We ran r2SCAN+rVV10 on Ba2CBi (space group Cc, no. 9) and found that its volume of the conventional unit cell (32 atoms) is 1095 Å³ and its volume per atom is 34.21 Å³.

We ran SevenNet-0 (machine-learned potential) on lanthanum orthoantimonate (space group I4_1/a, no. 88) and found that its volume of the conventional unit cell (Z = 4) is 353.7 Å³ and its volume per atom is 14.74 Å³.

When Mg2Rh5P3 (space group Cmc2_1, no. 36) is calculated with r²SCAN, the volume of the conventional unit cell (Z = 4) is 564.8 Å³ and the volume per atom is 14.12 Å³.

When AlHf2O3 (space group Cmcm, no. 63) is calculated with r²SCAN, the volume of the conventional unit cell (144 atoms) is 2169 Å³.

We ran MACE-MPA-0 (machine-learned potential) on B2 CuPd (space group Pm-3m, no. 221) and found that its volume of the conventional unit cell (2 atoms) is 27.62 Å³ and its volume per atom is 13.81 Å³.

We ran r²SCAN on SnGe9 (space group R3m, no. 160) and found that its volume of the conventional unit cell (hexagonal axes, 30 atoms) is 721.3 Å³ and its volume per atom is 24.04 Å³.

When Ti4NbC2N3 (space group R3m) is calculated with r²SCAN, the volume of the conventional unit cell (hexagonal axes) is 300.9 Å³ and the number of atoms in the cell is 30.

We ran r²SCAN on BaO2H2(O2) (space group P-1, no. 2) and found that its volume of the conventional unit cell (Z = 1) is 81.62 Å³ and its volume per atom is 11.66 Å³.

We ran r2SCAN+U on Bi2FeGaO6 (space group Pc, no. 7) and found that its volume of the conventional unit cell is 494.0 Å³ and its number of formula units Z is 4.

We ran r2SCAN+rVV10 on K2Mg7Sn2As8 (space group P-4m2, no. 115) and found that its volume of the conventional unit cell is 492.5 Å³ and its number of atoms in the cell is 19.

We ran r2SCAN+rVV10 on AgIn4AlTe8 (space group P-42m, no. 111) and found that its volume of the conventional unit cell is 480.3 Å³, its number of formula units Z is 1 and its volume per atom is 34.31 Å³.

When Zn2SSe (space group R3m, no. 160) is calculated with LDA, the volume of the conventional unit cell (hexagonal axes) is 246.3 Å³, the number of atoms in the cell is 12 and the volume per atom is 20.52 Å³.

We ran SevenNet-0 (machine-learned potential) on CSi3O8 (space group P3m1, no. 156) and found that its volume of the conventional unit cell (12 atoms) is 184.9 Å³ and its volume per atom is 15.41 Å³.

When Li3Nb7O19 (space group P63/m) is calculated with r2SCAN+rVV10, the volume of the conventional unit cell (Z = 2) is 668.7 Å³.

We ran r²SCAN on Li6BeSi2 (space group P-6m2, no. 187) and found that its volume of the conventional unit cell is 120.6 Å³, its number of formula units Z is 1 and its volume per atom is 13.40 Å³.

When BaPt5 (space group P6/mmm, no. 191) is calculated with SevenNet-0 (machine-learned potential), the volume of the conventional unit cell is 119.8 Å³ and the number of atoms in the cell is 6.